First-principles data

With Boltzmann equation in r2SCAN, we obtain for Zn3HgAg2Tl2As4Se12 (space group P1, No. 1) a proportion of the phonon thermal conductivity due to interband tunnelling at room temperature in r2SCAN of 51 %, a r2SCAN Boltzmann-transport lattice thermal conductivity anisotropy (highest/lowest direction) at room temperature of 1.58, a lattice contribution to the thermal conductivity along the least conducting axis at room temperature, calculated by solving the BTE with the r²SCAN functional of 0.23 W m-1 K-1, a mean relative phonon linewidth at room temperature (r2SCAN) of 6.1 % and an average κ_L at room temperature (BTE, r2SCAN) of 0.29 W m-1 K-1.